Calculated properties

hexagonal lead hydroxide chloride (P6$_3$mc, #186) | r2SCAN+rVV10 | unit cell volume (Z = 2) 147.5 Å³ | volume per atom 18.44 Å³
tetragonal YScSi (P4/nmm, #129) | PBEsol | conventional cell volume (6 atoms) 132.5 Å³
4H-zinc(II) selenide | r2SCAN+rVV10 | unit cell volume (8 atoms) 179.5 Å³ | volume per atom 22.44 Å³
zincblende beryllium selenide | CAM-B3LYP | unit cell volume (8 atoms) 136.1 Å³ | volume per atom 17.01 Å³
rocksalt lithium chloride | r2SCAN | conventional cell volume 133.6 Å³ | number of formula units Z 4
orthorhombic silicon dioxide (I2$_1$2$_1$2$_1$, #24) | r2SCAN0 | volume of the conventional unit cell (Z = 8) 316.8 Å³
tetragonal Y$_2$SbO$_2$ (I4/mmm, #139) | BEEF-vdW | conventional cell volume (10 atoms) 200.7 Å³
orthorhombic La$_3$Sb$_2$Te (Immm, #71) | r2SCAN+rVV10 | unit cell volume 413.3 Å³ | number of formula units Z 2 | volume per atom 34.44 Å³
alpha-lead(II) fluoride | r2SCAN+rVV10 | volume of the conventional unit cell 186.7 Å³ | number of atoms in the cell 12
orthorhombic RbZnAuTe$_2$ (Cmme, #67) | MACE-MPA-0 (machine-learned potential) | unit cell volume (20 atoms) 702.7 Å³
tetragonal Y$_2$AlH$_2$ (I4/mmm, #139) | r2SCAN | volume of the unit cell 166.2 Å³ | number of formula units Z 2
cubic neodymium hexaboride (Pm$\bar{3}$m, #221) | r2SCAN+D3 | cell volume (Z = 1) 69.65 Å³
Al2InSb3 (Cmc21) | PET-OMAD-S+D3(BJ) (machine-learned potential) | conventional cell volume (24 atoms) 713.1 Å³
trigonal SrAcIn$_4$Bi$_4$ (P$\bar{3}$m1, #164) | r2SCAN+rVV10 | unit-cell volume 365.0 Å³ | number of atoms in the cell 10
PtTl2F6 (P-3m1) | r2SCAN | unit cell volume (9 atoms) 145.4 Å³ | volume per atom 16.16 Å³
rhombohedral Al$_4$Si$_4$C$_7$ (R$\bar{3}$m, #166) | HSE06 | conventional cell volume (hexagonal axes, Z = 3) 486.0 Å³ | volume per atom 10.80 Å³